Calculated properties

NbReSi [P-62m] was studied in DFT-r2SCAN, where its avg. Bader charge (Nb) equals 1.21 e, its avg. Bader charge (Re) equals -0.79 e and its avg. Bader charge (Si) equals -0.42 e.